First-principles data

r2SCAN gives TlSrWNbO₆ (F-43m, cubic) a volume of the conventional unit cell (40 atoms) of 519.0 Å³ and a volume per atom of 12.97 Å³.
r2SCAN predicts that CdZn₂SeTe₂ (I-4m2, tetragonal) has a volume of the conventional unit cell of 342.9 Å³ and a number of atoms in the cell of 12.
r2SCAN predicts that Tl₂ZnSnSe₄ (I-42m, tetragonal) has a volume of the conventional unit cell (Z = 2) of 443.4 Å³ and a volume per atom of 27.71 Å³.
LDA gives BaCuP (P63/mmc) a volume of the conventional unit cell of 131.9 Å³ and a number of formula units Z of 2.